{"compound": "cerium monosilicide (CeSi)", "space_group": "Cmcm", "method": "DFT (r2SCAN)", "shear modulus [GPa]": 43, "Young's modulus [GPa]": 105}
{"compound": "La3Pt8Au", "space_group": "R3m", "method": "DFT (r2SCAN)", "shear modulus [GPa]": 57, "Young's modulus [GPa]": 151}